Formula	Space group	Case	Method	Remark	Surface energy [J/m^2]	lab value
ScSbS3	R-3m	(0001) surface	r2SCAN+D4	-	0.1	-
(103) Ca$_{3}$Ga$_{4}$ surface	Immm, #71	outermost layer Ca, subsurface Ga	r²SCAN	-	0.8	-
(310) MgCd$_{2}$Te$_{3}$ surface	Imm2, #44	-	r2SCAN+rVV10	-	0.5	-
(102) Ta$_{4}$NiB surface	P4/nbm, #125	no spin	r²SCAN	-	3.0	-
(001) Mn$_{6}$Co$_{5}$Ge surface	Cmmm, #65	-	r²SCAN	-	1.9	-
(011) Ta$_{2}$VF$_{12}$ surface	P$\bar{1}$, #2	outermost layer F, subsurface F and F	r2SCAN+U+rVV10	-	0.5	-
ZnInGaGeAs4	Pc	(210) surface	r²SCAN	-	0.6	-
(20$\bar{2}$3) Sc$_{4}$ZrNb$_{3}$Al$_{6}$ surface	P6mm, #183	-	r²SCAN	-	1.9	-
NiSeS	P3m1	(0001) surface, no spin	r2SCAN+rVV10	-	0.3	-
sinoite (Si$_{2}$ON$_{2}$)	-	(221) surface plane	r2SCAN+rVV10	may be polar	2.8	-
(021) ordered Sb$_{2}$Te$_{0.5}$S$_{2.5}$ surface	Pmn2$_{1}$, #31	-	r2SCAN+D4	-	0.2	-
(0001) AlSe surface	R$\bar{3}$m, #166	-	r2SCAN+rVV10	-	0.1	-
(001) TiFe$_{2}$B$_{4}$ surface	Immm, #71	-	r²SCAN	-	2.5	-
(110) Y$_{2}$RuIr surface	Fm$\bar{3}$m, #225	-	r²SCAN	-	1.8	-
(310) ScNb$_{4}$C$_{4}$ surface	I4/m, #87	outermost layer Nb, subsurface ScNb$_{2}$C$_{4}$	r²SCAN	-	2.0	-
(100) Ag$_{2}$Cu$_{3}$ surface	P4/mmm, #123	9.8 Å film	HSE06	doubtful: it includes the strain energy of another functional's geometry	1.1	-
(101) TiZnSb$_{2}$ surface	I$\bar{4}$2d, #122	-	r²SCAN	may be polar	0.2	-
(210) UNi$_{4}$Pt surface	F$\bar{4}$3m, #216	-	r²SCAN	-	2.3	-
(101) ordered Mg$_{0.4}$Cd$_{0.6}$Se surface	I$\bar{4}$m2, #119	-	r²SCAN	-	0.5	-
Fe2Pt	I4/mmm	(102) surface	r²SCAN	-	1.9	-
(110) rock salt CaO surface	-	outermost layer CaO, subsurface CaO	r²SCAN	-	1.7	CaO (Fm-3m): mean surface energy = 1.31 J/m² (heat of solution)
(11$\bar{2}$0) ordered Cd$_{0.2}$Zn$_{0.8}$S surface	R3m, #160	-	r2SCAN+rVV10	-	0.6	-
(10$\bar{1}$0) Mg$_{3}$Y$_{3}$CuZn$_{2}$ surface	P$\bar{6}$2m, #189	6.4 Å film	PBEsol	-	1.3	-
(11$\bar{2}$) Hf$_{3}$Zr$_{2}$Ni$_{2}$ surface	C2/m, #12	no spin	r²SCAN	-	1.9	-